DFT results

Crystal & Symmetry & System & Functional & Result \\
\hline
LuCo5 & P6/mmm & double counting: fixed, kelvin: 600 & PBEsol+DMFT at 600 K with a fixed double counting & minimum of the magnetic-ion character at the VBM and at the CBM (DMFT, 0 if gapless or if the gap is set by a wide band) 0.0 % \\
KNiCrF6 & F-43m & double counting: following, kelvin: 600 & PBEsol+DMFT at 600 K & minimum of the magnetic-ion character at the VBM and at the CBM (DMFT, 0 if gapless or if the gap is set by a wide band) 83 % \\
MnNb2S4 & Pc & double counting: following, kelvin: 600 & PBEsol+DMFT at 600 K & minimum of the magnetic-ion character at the VBM and at the CBM (DMFT, 0 if gapless or if the gap is set by a wide band) 4 % \\
CoPd2Se2 & Ibam & - & PBEsol+DMFT at 600 K with a fixed double counting & minimum of the magnetic-ion character at the VBM and at the CBM (DMFT, 0 if gapless or if the gap is set by a wide band) 0.0 % \\
KCoO2 & P4/nmm & double counting: following, kelvin: 600 & PBEsol+DMFT at 600 K & minimum of the magnetic-ion character at the VBM and at the CBM (DMFT, 0 if gapless or if the gap is set by a wide band) 85 % \\
NiPd2Zn & P4/mmm & double counting: fixed, kelvin: 600 & PBEsol+DMFT at 600 K with a fixed double counting & minimum of the magnetic-ion character at the VBM and at the CBM (DMFT, 0 if gapless or if the gap is set by a wide band) 0.0 % \\
vanadium dihydride & I4/mmm & double counting: fixed, kelvin: 600 & PBEsol+DMFT at 600 K with a fixed double counting & minimum of the magnetic-ion character at the VBM and at the CBM (DMFT, 0 if gapless or if the gap is set by a wide band) 0.0 % \\
TiCrAs & I4/mmm & double counting: fixed, kelvin: 600 & PBEsol+DMFT at 600 K with a fixed double counting & minimum of the magnetic-ion character at the VBM and at the CBM (DMFT, 0 if gapless or if the gap is set by a wide band) 0.0 % \\
SrMn2Si2 & I4/mmm & double counting: fixed, kelvin: 600 & PBEsol+DMFT at 600 K with a fixed double counting & minimum of the magnetic-ion character at the VBM and at the CBM (DMFT, 0 if gapless or if the gap is set by a wide band) 0.0 % \\
SrCrCl4 & I4/mcm & u: 4.3, double counting: following, kelvin: 600 & PBEsol+DMFT at 600 K with U = 4.3 eV & minimum of the magnetic-ion character at the VBM and at the CBM (DMFT, 0 if gapless or if the gap is set by a wide band) 76 % \\
manganese(II) orthogermanate & Cmcm & double counting: following, kelvin: 600 & PBEsol+DMFT at 600 K & minimum of the magnetic-ion character at the VBM and at the CBM (DMFT, 0 if gapless or if the gap is set by a wide band) 0.0 %; average long-lived magnetic moment of the Mn atoms from DMFT 4.8 μ_B \\
NiZr2S4 & C2/m & double counting: fixed, kelvin: 600 & PBEsol+DMFT at 600 K with a fixed double counting & minimum of the magnetic-ion character at the VBM and at the CBM (DMFT, 0 if gapless or if the gap is set by a wide band) 0.0 % \\